Calculated properties

[r2SCAN meta-GGA] NbIr3Al2 intermetallic (P4/mmm): mean Bader atomic volume of niobium = 12.8 Å^3, mean Bader atomic volume of iridium = 21.4 Å^3, mean Bader atomic volume of aluminum = 4.1 Å^3
[r2SCAN meta-GGA] thulium nickel indium germanide (Tm4Ni2InGe4) (C2/m): nearest-neighbour bond length d(Ni–Ge) = 2.35 angstrom, nearest-neighbour bond length d(In–Ge) = 2.81 angstrom, nearest-neighbour bond length d(Tm–Ge) = 2.86 angstrom
[r2SCAN meta-GGA] thallium indium aluminum fluoride (TlIn2AlF6) (P-1): Tl 6s orbital occupancy per atom = 1.8, barycentre of the filled part of the Tl 6s band referenced to the valence band edge Ev = -3.99 eV, Tl 6p orbital occupancy per atom = 0.7, barycentre of the filled part of the Tl 6p band referenced to the valence band edge Ev = -2.64 eV, In 5s orbital occupancy per atom = 1.6, barycentre of the filled part of the In 5s band referenced to the valence band edge Ev = -1.68 eV
[r2SCAN meta-GGA] Ni3Pd4Ag intermetallic (P4/mmm): volumetric mass density = 10.76 g/cm^3, E_hull (compound itself excluded from the hull) = 46 meV atom⁻¹, cohesive energy (E_coh) = 4.14 eV atom⁻¹, total DOS at the Fermi energy = 1.06 per eV per atom